Simulation summary

According to r2SCAN+rVV10 with HSE06 band edges, SrS(100) (Fm-3m) on top of SrAs(10-10) (P-62m) has a VBM of SrS relative to SrAs of -1.85 eV and a CBM of SrS relative to SrAs of 1.00 eV.

According to r2SCAN+rVV10, Ga2AsP(112) (P-4m2) [zincblende (110)] on top of CuGaSe2(110) (I-42d), fit 2 (remark: not checked against measurements) has a VBM of Ga2AsP relative to CuGaSe2 of -0.23 eV and a CBM of Ga2AsP relative to CuGaSe2 of 0.58 eV.

At the r2SCAN+rVV10 with HSE06 band edges level, GaN(11-20) (P63mc) on top of MoO3(100) (Pnma) shows a VBM of GaN relative to MoO3 of 2.33 eV and a CBM of GaN relative to MoO3 of 2.32 eV.

At the r2SCAN+rVV10 with HSE06 band edges level, ZnSe(110) (F-43m) on top of SnO2(110) (P42/mnm), fit 2 shows a VBM of ZnSe relative to SnO2 of 1.85 eV and a CBM of ZnSe relative to SnO2 of 1.34 eV.

At the r2SCAN+rVV10 with HSE06 band edges level, CaI2(0001) (P-3m1) on top of GaSb(111)A (F-43m) shows a VBM of CaI2 relative to GaSb of -3.02 eV and a CBM of CaI2 relative to GaSb of 0.644 eV.

At the r2SCAN+rVV10 with HSE06 band edges level, F-43m YNiSb(110) on Fm-3m CsH(110), fit 2 shows a VBM of YNiSb relative to CsH of 2.95 eV and a CBM of YNiSb relative to CsH of 0.126 eV.

According to r2SCAN+rVV10 with HSE06 band edges, NaScO2(10-14) (R-3m) on top of MoTe2(0001) (P63/mmc), fit 2 has a VBM of NaScO2 relative to MoTe2 of -0.914 eV and a CBM of NaScO2 relative to MoTe2 of 3.66 eV.

According to r2SCAN+rVV10 with HSE06 band edges, La2Si2O7(001) (P21/c) on top of PrAlO3(10-11) (R-3c) (remark: 4f levels left out) has a VBM of La2Si2O7 relative to PrAlO3 of -0.53 eV and a CBM of La2Si2O7 relative to PrAlO3 of 0.98 eV.